Computed values

Q: What does BEEF-vdW give for TbPtAs (F-43m)?
A: The cell volume V (Z = 4) is 274.8 Å³.

Q: What does DFT-HSE06 give for ScPdCoGa (F-43m) (remark: not the ground state)?
A: The unit-cell volume (16 atoms) is 244.4 Å³.

Task: estimate the DFT-r2SCAN result for Nb<sub>2</sub>C (No. 62).
Answer: unit cell volume (Z = 4) 169.0 Å³

Task: estimate the DFT-PBEsol result for Ir<sub>2</sub>PdNi (No. 166).
Answer: unit cell volume (hexagonal axes, Z = 3) 160.1 Å³